Computed values

FeGa5 (I4/mcm) | PBEsol+DMFT | highest long-lived on-site d-electron moment in the paramagnetic (PM) phase: 0.578 Bohr magnetons | largest instantaneous d-shell moment m_inst: 1.764 Bohr magnetons
CaAu2F8 (I422), electrons | r²SCAN + spin-orbit coupling | maximum S²σ/τ at 300 K: 16 ×10¹⁰ W/(m K² s) | maximum S²σ/τ at 600 K: 26 ×10¹⁰ W/(m K² s) | maximum S²σ/τ at 900 K: 26 ×10¹⁰ W/(m K² s)
PrPdHg (No. 189) | DFT-r2SCAN | plasma frequency: 3.45 eV | root-mean-square Fermi velocity: 3.98 ×10⁵ m/s | ρλ: 17.8 ×10⁻¹⁶ Ω m² | ω_p,min: 2.90 eV | highest plasma frequency ω_p in any direction: 4.35 eV | product of resistivity and electron mean free path along the most favourable axis: 11.8 ×10⁻¹⁶ Ω m²
Ta2NbCN2 (Pm) | AM05 | volume per atom: 12 Å^3/atom
ZrTeO5 (No. 15), holes | r²SCAN + spin-orbit coupling | maximum S²σ/τ at 300 K: 6.6 ×10¹⁰ W/(m K² s) | maximum S²σ/τ at 600 K: 17 ×10¹⁰ W/(m K² s) | maximum S²σ/τ at 900 K: 27 ×10¹⁰ W/(m K² s)
Ca5Zn6 (No. 65) | DFT-r2SCAN | mean Bader charge on calcium atoms: 1.32 e | mean Bader charge on zinc atoms: -1.10 e
tetragonal yttrium niobate (No. 88) | DFT-r2SCAN | E above hull: 0.0 meV/atom | atomisation energy per atom: 7.11 eV atom⁻¹ | density: 5.50 g cm⁻³ [experimental value: density = 5.7 g/cm³ (fergusonite, tetragonal, natural mineral)]
calcium carbonate (No. 62) | DFT-r2SCAN | hole effective mass along the b axis: 1.5 m0 | m_h* along a: 7.5 m0 | c-axis hole effective mass: 14 m0
Au(111) on LaPO4(001) (monazite structure) | r²SCAN+rVV10 with HSE06 band edges | n-type Schottky barrier: 4.21 eV
Zr2MnRh (No. 123) | DFT-r2SCAN | Fermi-level density of states: 0.92 per eV per atom
Pr3SbO7 (No. 63) | DFT-r2SCAN | V_zz at the Sb nucleus: 11.9 ×10²¹ V/m² | electric field gradient asymmetry η at the antimony nucleus: 0.09 | magnitude of e²qQ/h at the Sb site: 157 MHz | highest-frequency Sb NQR line: 47.0 MHz
CuCdPtO4 (No. 74) | DFT-r2SCAN | formation energy from the elements: -0.9 eV atom⁻¹
La3Ni2Si4 (No. 12) | DFT-r2SCAN | average volume of lanthanum atoms by Bader partitioning: 22.2 Å3 | average volume of nickel atoms by Bader partitioning: 16.5 Å3 | average volume of silicon atoms by Bader partitioning: 20.8 Å3
kyawthuite (BiSbO4) (C2/c) | DD-RSH-CAM with spin-orbit coupling | computed smallest vertical gap relative to the band gap E_g, both from DD-RSH-CAM: 0.24 eV
YSc2In9 (No. 123) | DFT-r2SCAN | unscreened free-electron (Drude) plasma energy: 5.77 eV | lowest bulk plasmon energy: 12.19 eV | negative of the ratio of the real to the imaginary part of the permittivity at 633 nm: 0.60 | solar absorptance at zero transmittance: 30 % | VLT (10 nm film): 18 % | spectral extent of optical hyperbolicity: 0.00 eV
Cs3Sr2PbBr9 (No. 164) | r²SCAN+rVV10 | computed bandgap energy: 4.4 eV
SnSi5C6 (No. 146), -3% [0001] uniaxial strain, lateral dimensions fixed | GFN1-xTB (tight binding) | harmonic average of the effective mass of holes over crystal directions: 0.920 m0 | strain energy: 14.71 meV/atom | σ_uniaxial (tensile > 0): -13.83 GPa
Cs3B6H12Se4Br (No. 186), Si-on-B substitution, 6c position, (x, y, z) = (0.44, 0.56, 0.67), μ_i fixed by equilibrium with the crystal's decomposition products | r²SCAN with HSE06 band edges | defect formation energy of the +1 charge state for E_F at the valence band edge: -0.04 eV | defect formation energy of the 0 charge state for E_F at the valence band edge: 3.25 eV | defect formation energy of the -1 charge state for E_F at the valence band edge: 6.26 eV
AgCu2PdCl8 (No. 10) | DFT-HSE06 | computed smallest valence-to-conduction band separation at the same k-point: 1.02 eV
Ti4ZnGeC2 (No. 187) | DFT-r2SCAN | magnitude of e²qQ/h at the Ge site: 105 MHz | highest-frequency Ge NQR line: 17.5 MHz | V_zz at the C nucleus: 0.17 ×10²¹ V/m² | electric field gradient asymmetry η at the carbon nucleus: 0.00
Zn3STe2 (No. 156) | HSE12s+SOC | computed smallest valence-to-conduction band gap at the same k-point: 1.131 eV
huntite-type YAB, Si-on-B substitution, crystallographic site 9e at (0.56, 0, 0.5), synthesis conditions most favoring the defect | r²SCAN with HSE06 band edges (remark: further charges may be stable) | defect formation energy of the +1 charge state for E_F at the valence band edge: -2.45 eV | defect formation energy of the 0 charge state for E_F at the valence band edge: 3.47 eV | defect formation energy of the -1 charge state for E_F at the valence band edge: 8.25 eV
K3VO3S (No. 11), Si-on-vanadium substitution, Δμ at the growth limit of lowest defect ΔH_f | r²SCAN with HSE06 band edges | defect formation energy of the +1 charge state for E_F at the valence band edge: 2.71 eV | defect formation energy of the -1 charge state for E_F at the valence band edge: 2.94 eV
In3Ga2AlAs6 (Pmm2) | DFT-PBEsol (remark: without LO-TO splitting) | highest-frequency Γ mode without LO–TO splitting: 355 cm-1
C28H30N4NiO8 (No. 2) | r²SCAN+rVV10 | E above hull: 142 meV/atom | atomisation energy per atom: 5.00 eV atom⁻¹ | density: 1.54 g cm⁻³
C8H7CuF3N4O4S (Cc) | r²SCAN+rVV10 | O–H nearest-neighbor distance: 0.97 angstrom | C–H nearest-neighbor distance: 1.08 angstrom | C–N nearest-neighbor distance: 1.30 angstrom | C–F nearest-neighbor distance: 1.33 angstrom | nearest-neighbour C–C distance: 1.38 angstrom | O–S nearest-neighbor distance: 1.45 angstrom
Bi7Cu16NbO32 (C2) | r²SCAN+U | volume per atom: 11 Å^3/atom
Sc2Zr8O19 (No. 115) | DFT-r2SCAN | V_zz at the Sc nucleus: -5.18 ×10²¹ V/m² | electric field gradient asymmetry η at the scandium nucleus: 0.68 | magnitude of e²qQ/h at the Sc site: 27.5 MHz | highest-frequency Sc NQR line: 5.62 MHz
MgRh2Bi2 (No. 59) | DFT-r2SCAN | average volume of magnesium atoms by Bader partitioning: 6.2 Å3 | average volume of rhodium atoms by Bader partitioning: 22.7 Å3 | average volume of bismuth atoms by Bader partitioning: 26.0 Å3
BCBF (No. 8) | DFT-r2SCAN (remark: signs depend on the cell's orientation) | ionic contribution to the clamped EO tensor element r23: 2.14 pm/V | ionic contribution to the clamped EO tensor element r13: -0.93 pm/V | ionic contribution to the clamped EO tensor element r51: -0.72 pm/V | ionic contribution to the clamped EO tensor element r33: 0.67 pm/V | ionic contribution to the clamped EO tensor element r31: 0.51 pm/V | ionic contribution to the clamped EO tensor element r62: 0.50 pm/V
LiBaNpTe3 (Cmcm) | r²SCAN+rVV10 | hole effective mass along the b axis: 1.4 m0 | m_h* along a: 1.5 m0 | c-axis hole effective mass: 2.0 m0
Co2Ni (No. 141) | DFT-r2SCAN | Re ε_r at 633 nm wavelength: -9.3 | dielectric loss factor ε″ at 633 nm wavelength: 19